Simulation summary

According to MACE-MPA-0 (machine-learned potential), Zn6Hg2S7Se in P3m1, No. 156 has a conventional cell volume of 355.5 Å³ and a number of formula units Z of 1.